Computed values

amorphous Al2O3 with a crystalline W3Tc metal gate | r2SCAN with HSE06 band edges (remark: a learned potential made the glass; doubtful) | hole barrier height: 3.999 eV
amorphous SiO2 with a Mg metal gate | r2SCAN with HSE06 band edges (remark: a learned potential made the glass; doubtful) | hole barrier height: 5.87 eV
Sr3Ni on amorphous SiO2 | r2SCAN with HSE06 band edges (remark: a learned potential made the glass; doubtful) | hole barrier height: 6.38 eV
CuTe(001) [Pmmn]/Bi2SiO5(100) [Cmc21] contact | r2SCAN+rVV10 with HSE06 band edges (remark: this method failed a lab check: a barrier's change between two metals on one substrate) | hole barrier height: 1.90 eV
amorphous HfSiO4 with an Ir3Pt metal gate | r2SCAN with HSE06 band edges (remark: a learned potential made the glass; doubtful) | hole barrier height: 3.41 eV
amorphous Al0.5Zr0.5O1.5N0.17/GaN interface | r2SCAN with hybrid band edges (remark: a learned potential made the glass) | hole tunneling barrier: 0.527 eV
amorphous SiO2 with a Tl3Zr metal gate | r2SCAN with HSE06 band edges (remark: a learned potential made the glass; doubtful) | hole barrier height: 5.47 eV
amorphous HfSiO4 with a Mn metal gate | r2SCAN with HSE06 band edges (remark: a learned potential made the glass; doubtful) | hole barrier height: 4.38 eV
amorphous HfO2 with a largely disordered Ti3Sc metal gate, with 2 interfacial O atoms per nm² | r2SCAN with HSE06 band edges (remark: a learned potential made the glass; doubtful) | hole barrier height: 4.471 eV
amorphous Hf0.6Mg0.4O1.6/4H-SiC interface | r2SCAN with hybrid band edges (remark: a learned potential made the glass) | hole tunneling barrier: 2.297 eV
amorphous HfO2 with a crystalline Nb3HfC4 metal gate, with 7 interfacial O atoms per nm² | r2SCAN with HSE06 band edges (remark: a learned potential made the glass; doubtful) | hole barrier height: 3.902 eV
amorphous ZrO2 with a largely disordered Cd3Ir metal gate, with 4.5 interfacial O atoms per nm² | r2SCAN with HSE06 band edges (remark: a learned potential made the glass; doubtful) | hole barrier height: 3.006 eV
crystalline ScTaN2 on amorphous HfO2 with 7 O/nm² between them | r2SCAN with HSE06 band edges (remark: a learned potential made the glass; doubtful) | hole barrier height: 3.27 eV
amorphous Al2O3 with a Cr3Cu metal gate | r2SCAN with HSE06 band edges (remark: a learned potential made the glass; doubtful) | hole barrier height: 4.304 eV
amorphous SiO2 with an Al metal gate | r2SCAN with HSE06 band edges (remark: a learned potential made the glass; doubtful) | hole barrier height: 5.33 eV
amorphous Y0.7La0.3O1.5/GaN interface | r2SCAN with hybrid band edges (remark: a learned potential made the glass) | hole tunneling barrier: 0.744 eV
amorphous Al2O3 with a crystalline IrNb metal gate, with 4.5 interfacial O atoms per nm² | r2SCAN with HSE06 band edges (remark: a learned potential made the glass; doubtful) | hole barrier height: 3.627 eV
amorphous ZrO2 with a crystalline PtW metal gate | r2SCAN with HSE06 band edges (remark: a learned potential made the glass; doubtful) | hole barrier height: 3.487 eV
crystalline PdZn on amorphous HfSiO4 | r2SCAN with HSE06 band edges (remark: a learned potential made the glass; doubtful) | hole barrier height: 4.081 eV
amorphous Al2O3 with a largely disordered Tl3Zr metal gate | r2SCAN with HSE06 band edges (remark: a learned potential made the glass; doubtful) | hole barrier height: 4.499 eV
P-3m1 TiTe2(0001) on P21/c Bi2O3(11-1) | r2SCAN+rVV10 with HSE06 band edges (remark: this method failed a lab check: a barrier's change between two metals on one substrate) | hole barrier height: 0.87 eV
crystalline MoYN2 on amorphous HfO2 with 7 O/nm² between them | r2SCAN with HSE06 band edges (remark: a learned potential made the glass; doubtful) | hole barrier height: 3.446 eV
amorphous ZrO2 with a Ga3Co metal gate | r2SCAN with HSE06 band edges (remark: a learned potential made the glass; doubtful) | hole barrier height: 3.938 eV
Fm-3m Ag(110) on R-3m Bi2Se3(0001) | r2SCAN+rVV10 with HSE06 band edges (remark: this method failed a lab check: a barrier's change between two metals on one substrate) | hole barrier height: 1.29 eV
Ir3Sr on amorphous HfO2 | r2SCAN with HSE06 band edges (remark: a learned potential made the glass; doubtful) | hole barrier height: 4.277 eV
amorphous HfO2 with a crystalline W3Mo metal gate, with 2 interfacial O atoms per nm² | r2SCAN with HSE06 band edges (remark: a learned potential made the glass; doubtful) | hole barrier height: 3.961 eV
amorphous Ti0.6Ta0.4O2.2 on GaN | r2SCAN with hybrid band edges (remark: a learned potential made the glass) | hole tunneling barrier: 0.989 eV
Ni(100)/monolayer BiOI junction | r2SCAN+rVV10 with HSE06 band edges (remark: this method failed a lab check: a barrier's change between two contacts, against spectra) | hole barrier height: 2.52 eV
crystalline Ta3Tl on amorphous Al2O3 | r2SCAN with HSE06 band edges (remark: a learned potential made the glass; doubtful) | hole barrier height: 4.25 eV
amorphous HfO2 with a crystalline ZrAlC2 metal gate, with 7 interfacial O atoms per nm² | r2SCAN with HSE06 band edges (remark: a learned potential made the glass; doubtful) | hole barrier height: 3.385 eV
amorphous ZrO2 with a crystalline NbTc metal gate, with 4.5 interfacial O atoms per nm² | r2SCAN with HSE06 band edges (remark: a learned potential made the glass; doubtful) | hole barrier height: 3.76 eV
amorphous ZrO2 with a RuSb metal gate | r2SCAN with HSE06 band edges (remark: a learned potential made the glass; doubtful) | hole barrier height: 3.097 eV